1. rhombohedral Ba3 Mg1 O6 Pt1 (space group R-3c, rhombohedral): r²SCAN isochoric specific heat capacity (298 K) 0.315 J/g·K
2. triclinic B2 Ga1 Li3 O6 (space group P-1, triclinic): r²SCAN isochoric specific heat capacity (298 K) 0.897 J/g·K
3. orthorhombic Ga4 O7 Sn1 (space group Pmn2₁, orthorhombic): r²SCAN isochoric specific heat capacity (298 K) 0.442 J/g·K
4. orthorhombic Ba1 Nd2 Ni1 O5 (space group Immm, orthorhombic): r²SCAN+U isochoric specific heat capacity (298 K) 0.338 J/g·K